Computed values

| Compound | Symmetry | Functional | Result |
|---|---|---|---|
| YCo2B2 | I4/mmm, no. 139 | r2SCAN | cell volume V (Z = 2) 117.5 Å³; volume per atom 11.75 Å³ |
| olivine-type Cd2GeO4 | Pnma | revPBE | cell volume V 412.4 Å³; number of formula units Z 4 |
| Ba3Ta2S8 | R-3m, no. 166 | r2SCAN+rVV10 | cell volume V (hexagonal axes) 1084 Å³; number of formula units Z 3; volume per atom 27.80 Å³ |
| Re4IrAl2 | I4/mmm, no. 139 | r2SCAN | cell volume V (14 atoms) 197.8 Å³ |